Calculated properties

CsUV₃O₁₁ [P2₁/c] by r2SCAN+rVV10 -> me* along b 1.2 m0, conduction-band effective mass along c 1.5 m0